Calculated properties

BaCo8P4 [I4/m] was studied in DFT (r2SCAN), where its E above hull equals 78 meV/atom, its E_coh per atom equals 4.57 eV per atom, its electronic DOS g(EF) equals 0.63 per eV per atom, its band-structure Sommerfeld coefficient γ_band equals 19.4 mJ/(mol K²) and its theoretical density equals 7.08 g cm⁻³.

YPt₄Zn₈ [I4/mmm] was studied in DFT (r2SCAN), where its E above hull equals 52 meV/atom, its E_coh per atom equals 3.54 eV per atom, its electronic DOS g(EF) equals 0.37 per eV per atom, its band-structure Sommerfeld coefficient γ_band equals 11.3 mJ/(mol K²), its theoretical density equals 11.27 g cm⁻³ and its heat of formation with spin-orbit effects included equals -0.557 eV per atom.

Within DFT (r2SCAN), Hf₃Ti₂In₄ [C2/m] is found to have an E above hull of 37 meV/atom, an E_coh per atom of 4.44 eV per atom, an electronic DOS g(EF) of 0.50 per eV per atom, a band-structure Sommerfeld coefficient γ_band of 10.62 mJ/(mol K²), a theoretical density of 9.74 g cm⁻³ and a heat of formation with spin-orbit effects included of -0.219 eV per atom.

Within DFT (r2SCAN), Zr₆MoZn [I4/mmm] is found to have an E above hull of 38 meV/atom, an E_coh per atom of 5.22 eV per atom, an electronic DOS g(EF) of 0.81 per eV per atom, a band-structure Sommerfeld coefficient γ_band of 15.28 mJ/(mol K²) and a theoretical density of 7.06 g cm⁻³.